Calculated properties

1. Ca2Au3Zn2 [C2/m]: r2SCAN elastic stiffness constant C44 24.7 GPa, elastic stiffness constant C55 16.3 GPa, elastic stiffness constant C66 28.5 GPa, elastic stiffness constant C15 -1.0 GPa, elastic stiffness constant C25 -10.4 GPa, elastic stiffness constant C35 5.2 GPa
2. Ti3Sb [Pmmn]: r2SCAN magnetic moment per atom 0.00 μB/atom
3. Hf3O (01-12) [R-3c]: PBEsol specific surface energy 2.26 J/m²
4. Ti3Fe4Ge [Im-3m]: r2SCAN magnetic moment per atom 0.00 μB/atom
5. Ni5Al4Si [P4/mmm]: PBEsol ρ 6.175 g/cc, mean nearest-neighbour (NN) spacing 2.443 Å, a-axis lattice constant 2.851 Å, c 14.20 Å, mean distance between the Ni site and its first-shell neighbors 2.548 Å
6. SrAgAsO4 [Imma]: r²SCAN shifted to the HSE06 gap long-wavelength refractive index 1.90, ε∞ 3.61, real refractive index (589 nm) 1.95, optical birefringence (λ → ∞) 0.026, Δn(589 nm) 0.043, Vd 27
7. CuIn5Se8 [F-43m]: r²SCAN+rVV10 average self-force constant of Cu 46 N/m, average self-force constant of In 109 N/m, average self-force constant of Se 110 N/m
8. BaPdO3 [C2/m]: PBEsol low-frequency dielectric constant 18.6
9. orthorhombic FeP2(010)/monoclinic Y2Si2O7(110) heterojunction: r²SCAN+rVV10 with HSE06 band edges valence band offset ΔEv (positive if lower in the substrate) 2.32 eV, conduction band offset ΔEc (positive if lower in the substrate) -2.68 eV
10. Sc3Au4Ga7 [C2/m]: r2SCAN modulus of rigidity (G) 39 GPa, Young's modulus E 105 GPa
11. CoSiF6 (cobalt silicofluoride) [R-3], T = 300 K: r²SCAN+U frequency below which phonons contribute 50% of κL in 100 nm grains 77 1/cm, frequency below which phonons contribute 90% of κL in 100 nm grains 224 1/cm
12. TiNi5Sb [P4/mmm]: r2SCAN Ti-site Vzz -0.41 ×10²¹ V/m², EFG asymmetry parameter η at the Ti site 0.00, abs(CQ) for Ti 2.43 MHz, highest NQR transition frequency for Ti 0.521 MHz, Sb-site Vzz -4.48 ×10²¹ V/m², EFG asymmetry parameter η at the Sb site 0.00